Computed values

Within r2SCAN+U, MnTi2(PO4)3 in R-3c is found to have a bulk over shear modulus of 2.28, a longitudinal sound speed of 8.34 km/s, a transverse sound speed of 4.39 km/s, a mean sound speed of 4.91 km/s, a Debye temperature of 630 K and a minimum lattice thermal conductivity of 1.8 W/(m K).

Within r²SCAN, Zr2InAl2 in #127 (remark: metallic, and in good metals electrons carry most of the heat) is found to have a bulk over shear modulus of 1.55, a longitudinal sound speed of 5.80 km/s, a transverse sound speed of 3.42 km/s, a mean sound speed of 3.79 km/s, a Debye temperature of 416 K and a minimum lattice thermal conductivity of 0.96 W/(m K).

Within r²SCAN, BaCa2MoN4 in #61 is found to have a bulk over shear modulus of 1.87, a longitudinal sound speed of 5.34 km/s, a transverse sound speed of 2.99 km/s, a mean sound speed of 3.32 km/s, a Debye temperature of 382 K and a minimum lattice thermal conductivity of 0.94 W/(m K).